- intermetallic CaHf₂Ir₃ (space group P4/mmm), (0 0 1) surface: r2SCAN surface energy γ 1.14 J/m^2
- ytterbium copper silicide (YbCu₂Si₂) (space group I4/mmm), (1 0 0) surface, 3.9 Å film: LDA (remark: doubtful: it includes the strain energy of another functional's geometry) surface energy γ 1.53 J/m^2